Calculated properties

## Ge$_3$InLa$_2$Ni$_4$ (P$\bar{4}$m2, No. 115)
r²SCAN results
In 5s orbital occupancy per atom: 1.2
band center ε_5s − E$_F$ of occupied In states: -5.97 eV
In 5p orbital occupancy per atom: 2.2
band center ε_5p − E$_F$ of occupied In states: -3.44 eV
Ge 4s orbital occupancy per atom: 1.4
band center ε_4s − E$_F$ of occupied Ge states: -8.86 eV

## Mg4Nb2O9 (P-3c1), at 600 K
r²SCAN results
phonon frequency at which cumulative κ$_{lat}$ reaches 50% of the total: 85 cm-1
phonon frequency at which cumulative κ$_{lat}$ reaches 90% of the total: 204 cm-1

## ZrS2 on phosphorene
r²SCAN+rVV10 results
remark: unreliable, as it has next to no gap
interlayer binding energy: 16.4 meV/Å^2
interface spacing: 3.39 Å
interface dipole: 0.121 eV

## Ga$_2$Th$_3$ (P4/mbm, No. 127)
r²SCAN results
DOS at the Fermi level (SOC included): 1.12 per eV per atom

## orthorhombic LiO$_5$PTi
r²SCAN+rVV10 results
theoretical lowest direct bandgap: 3.72 eV

## AgCuCrF6 (C2/c)
r²SCAN+U results
largest sphere-integrated spin magnetic moment: 2.40 μ_B

## Ca$_3$MgTe$_4$ (P4/mmm, No. 123)
r²SCAN+rVV10 results
rms atomic displacement of calcium per Cartesian direction at 0 K: 0.054 Å
rms atomic displacement of magnesium per Cartesian direction at 0 K: 0.086 Å
rms atomic displacement of tellurium per Cartesian direction at 0 K: 0.041 Å

## InIrLa$_3$ (P2$_1$/m, No. 11)
r²SCAN results
N_5d(E$_F$) of La in states/(eV·La atom): 0.88
N_4f(E$_F$) of La in states/(eV·La atom): 0.083
N_5d(E$_F$) of Ir in states/(eV·Ir atom): 0.19
N_5s(E$_F$) of In in states/(eV·In atom): 0.022
N_5p(E$_F$) of In in states/(eV·In atom): 0.43

## SbSn$_3$Te$_2$ (I4mm, No. 107)
r²SCAN+rVV10 results
band center ε_5p − E$_F$ of occupied Sb states: -2.77 eV
Te 5s orbital occupancy per atom: 1.8
band center ε_5s − E$_F$ of occupied Te states: -11.58 eV
Te 5p orbital occupancy per atom: 4.3
band center ε_5p − E$_F$ of occupied Te states: -3.14 eV

## CaCo2O4 (Pnma), Cl on O's site, site 4c at 0.3 0.25 0.85
r²SCAN with HSE06 band edges results
remark: further charges may be stable
no. of unpaired e⁻ (charge +1): 0.00
no. of unpaired e⁻ (charge 0): 1

## O$_6$SbTlU (Imma, No. 74)
r²SCAN results
formation energy per atom: -2.20 eV/atom

## CuCoGaO4 (Imma)
r²SCAN+U results
mass density: 5.94 g/cm3

## BaGa$_3$Pd$_2$ (Cmcm, No. 63)
r²SCAN results
N_5d(E$_F$) of Ba in states/(eV·Ba atom): 0.49
N_4d(E$_F$) of Pd in states/(eV·Pd atom): 0.27
N_4s(E$_F$) of Ga in states/(eV·Ga atom): 0.033
N_4p(E$_F$) of Ga in states/(eV·Ga atom): 0.44

## CaPd$_2$ (P6$_3$/mmc, No. 194)
r²SCAN results
N_3d(E$_F$) of Ca in states/(eV·Ca atom): 0.12
N_4d(E$_F$) of Pd in states/(eV·Pd atom): 0.25

## Al$_5$LaNiPd (Imm2, No. 44)
r²SCAN results
Drude plasma frequency: 4.87 eV
square root of the mean-square Fermi velocity: 7.32 ×10⁵ m/s
ρ$_{0λ}$ product: 16.0 ×10⁻¹⁶ Ω m²
lowest free-carrier plasma energy: 4.36 eV
Drude plasma energy (maximum over directions): 5.24 eV
product of resistivity and electron mean free path along the most favourable axis: 13.5 ×10⁻¹⁶ Ω m²

## OsPa$_2$Si$_2$ (Immm, No. 71), 189Os Mössbauer spectrum
r²SCAN results
Os IS (vs. 189Ir source): -0.69 mm/s